FeHgHF₆ in P1 by r2SCAN+U -> total magnetic moment per atom 0.00 μ_B/atom
AlGaZnHf in Pmmm by r2SCAN -> single-crystal elastic constant C11 229 GPa, single-crystal elastic constant C12 66.3 GPa, single-crystal elastic constant C13 60.0 GPa, single-crystal elastic constant C22 226 GPa, single-crystal elastic constant C23 63.5 GPa, single-crystal elastic constant C33 224 GPa